## CdSc2O4 (P-42m)
TM results
unit-cell volume (7 atoms): 116.1 Å³

## Sc3InAl2N6 (P-3m1)
LDA results
unit-cell volume (Z = 1): 122.0 Å³

## Sc2BAlN4 (P3m1)
SevenNet-l3i5 (machine-learned potential) results
unit-cell volume (Z = 1): 92.18 Å³

## LuRhO3 (Pnma)
r²SCAN results
unit-cell volume: 221.2 Å³
number of formula units Z: 4

## InAl2NAs2 (Cm)
PBEsol results
unit-cell volume: 230.4 Å³
number of formula units Z: 2
volume per atom: 19.20 Å³

## Pb2NbO4 (I4/mmm)
PBEsol results
unit-cell volume (14 atoms): 207.9 Å³

## TaTiW3 (I4mm)
LDA results
unit-cell volume (Z = 2): 156.3 Å³

## ordered Rb0.5K0.5AuSe (P-3m1)
optPBE-vdW results
unit-cell volume (6 atoms): 176.3 Å³

## H5NCl2 (Imm2)
SevenNet-l3i5+D3(BJ) (machine-learned potential) results
unit-cell volume: 219.6 Å³
number of formula units Z: 2

## CaNiGa2 (Cmcm)
r2SCAN+rVV10 results
unit-cell volume (Z = 4): 283.1 Å³
volume per atom: 17.69 Å³

## Cu5Al6 (Immm)
PBEsol results
unit-cell volume (22 atoms): 299.1 Å³

## SrYCuSi3 (Fmmm)
r²SCAN results
unit-cell volume (48 atoms): 981.1 Å³

## Cu3Li (Pm-3m)
PBEsol results
unit-cell volume: 46.33 Å³
number of formula units Z: 1
volume per atom: 11.58 Å³

## BaCaGa4O8 (Imm2)
r²SCAN results
unit-cell volume: 391.2 Å³
number of formula units Z: 2

## ordered HfBr2.5I0.5 (Amm2)
r2SCAN+D3(BJ) results
unit-cell volume: 514.9 Å³
number of atoms in the cell: 16

## CdBe3S3Se (Pmm2)
PBEsol results
unit-cell volume: 137.6 Å³
number of atoms in the cell: 8

## LaYbSeS2 (Cmc21)
r²SCAN results
unit-cell volume (Z = 4): 493.8 Å³

## Rh2Sn (Pnma)
r²SCAN results
unit-cell volume (12 atoms): 188.8 Å³
volume per atom: 15.73 Å³

## hexagonal tantalum diboride
LDA results
unit-cell volume: 26.74 Å³
number of atoms in the cell: 3

## MgLa2ZrO6 (R3)
mBEEF results
unit-cell volume (hexagonal axes): 399.2 Å³
number of formula units Z: 3

## Sc4CuZnGa2 (R-3m)
PBEsol results
unit-cell volume (hexagonal axes): 426.1 Å³
number of formula units Z: 3

## KClO4 (Pnma)
PBEsol results
unit-cell volume: 365.0 Å³
number of formula units Z: 4

## YWN3 (Cmcm)
r²SCAN results
unit-cell volume: 272.6 Å³
number of atoms in the cell: 20
volume per atom: 13.63 Å³

## Pb2Ge2TeSe3 (Cm)
PBE results
unit-cell volume: 474.0 Å³
number of formula units Z: 2

## Ba2CuAs (Fm-3m)
r²SCAN results
unit-cell volume: 496.1 Å³
number of formula units Z: 4

## Lu2IrCo (P4/mmm)
N12 results
unit-cell volume: 71.40 Å³
number of formula units Z: 1
volume per atom: 17.85 Å³

## Li3In17N18 (Pm)
r²SCAN results
unit-cell volume: 1124 Å³
number of atoms in the cell: 76
volume per atom: 14.79 Å³

## ordered Al0.75In0.25N (P-43m)
PET-MAD-S 1.6 (machine-learned potential) results
unit-cell volume: 92.68 Å³
number of atoms in the cell: 8

## K2CaMgAs2 (P-4m2)
N12 results
unit-cell volume (Z = 1): 174.1 Å³

## LiGdSn (P-62m)
r²SCAN results
unit-cell volume: 219.5 Å³
number of formula units Z: 3
volume per atom: 24.39 Å³

## Cu2TlAlS4 (I-42m)
PBEsol results
unit-cell volume: 316.6 Å³
number of atoms in the cell: 16
volume per atom: 19.79 Å³

## LaAu4Zn3 (P4/mmm)
HSE06 results
unit-cell volume: 163.6 Å³
number of atoms in the cell: 8